Formula; Symmetry; Theory; Unit cell volume (6 atoms) [Å³]; Volume per atom [Å³]
Li2S; P63/mmc; PET-OMat-S (machine-learned potential); 94.21; 15.70